Computed values

Compound  Symmetry  Method  Remark  Result
9R-BaRuO3  R-3m  rVV10  in its own antiferromagnetic order  total magnetic moment 0.00 μB per formula unit
La2AsO2  P-1  r2SCAN meta-GGA  -  total spin moment per formula unit 0.00 μB